Simulation summary

formula  space group  method  result
triclinic TaNb$_3$Mn$_8$  P1, triclinic  r2SCAN  DOS at the Fermi level (SOC included) 0.80 per eV per atom; cohesive energy E$_c$ including the spin-orbit interaction 4.41 eV atom⁻¹
RbGaSn  P63/mmc  r2SCAN  DOS at the Fermi level (SOC included) 0.006 per eV per atom
FeAuTe4  C2/m  r2SCAN+rVV10  DOS at the Fermi level (SOC included) 0.52 per eV per atom
tetragonal In$_3$SbSe$_2$  I4/mmm, tetragonal  r2SCAN+rVV10  DOS at the Fermi level (SOC included) 0.30 per eV per atom
PdPtCuAl  Pmmm  r2SCAN  DOS at the Fermi level (SOC included) 0.17 per eV per atom
Rb3Tl2PaS6  C2/m  r2SCAN+rVV10  DOS at the Fermi level (SOC included) 0.22 per eV per atom
In15SnO24  C2  r2SCAN  DOS at the Fermi level (SOC included) 0.03 per eV per atom
ScHf2As3  C2/m  r2SCAN  DOS at the Fermi level (SOC included) 0.33 per eV per atom
NiPdNbTe3  P21/m  r2SCAN+rVV10  DOS at the Fermi level (SOC included) 0.46 per eV per atom
romarchite (SnO)  -  r2SCAN+rVV10  DOS at the Fermi level (SOC included) 0.019 per eV per atom
MnIr4  I4/m  r2SCAN  DOS at the Fermi level (SOC included) 0.78 per eV per atom; cohesive energy E$_c$ including the spin-orbit interaction 5.95 eV atom⁻¹
Sc3IrIn3Si2  P-62m  r2SCAN  DOS at the Fermi level (SOC included) 0.27 per eV per atom
tetragonal IrZn$_3$  I4/mmm, tetragonal  r2SCAN  DOS at the Fermi level (SOC included) 0.32 per eV per atom; cohesive energy E$_c$ including the spin-orbit interaction 2.95 eV atom⁻¹
monoclinic Ni$_3$Co$_2$Te$_8$  C2/m, monoclinic  r2SCAN  DOS at the Fermi level (SOC included) 0.50 per eV per atom
hexagonal Hf$_3$SnN$_2$  P6$_3$/mmc, hexagonal  r2SCAN  DOS at the Fermi level (SOC included) 0.25 per eV per atom
Y6C2Te3S  C2/m  r2SCAN  DOS at the Fermi level (SOC included) 0.34 per eV per atom